Computed values

We ran r²SCAN+rVV10 shifted to the HSE06 gap on Na3TlPa2Te6 (space group C2/m) and found that its calculated onset above band gap is 0.53 eV, its onset of direct absorption at 10 per μm is 2.73 eV, its direct absorption at 589 nm is 2.5 per μm and its efficiency of an ideal solar cell 0.5 μm thick by direct absorption is 18.3 %.
We ran r²SCAN+rVV10 shifted to the HSE06 gap on Tl5LaSe4 (space group C2/m) and found that its calculated onset above band gap is 0.90 eV, its onset of direct absorption at 10 per μm is 1.91 eV, its direct absorption at 589 nm is 14 per μm and its efficiency of an ideal solar cell 0.5 μm thick by direct absorption is 10.4 %.